Calculated properties

HISS run on PbTi4Ge (P-6m2) (remark: doubtful: it includes the strain energy of another functional's geometry) finished: mixing energy relative to Ti2Ge and Ti2Pb in the P63/mmc structure = 61.81 meV per atom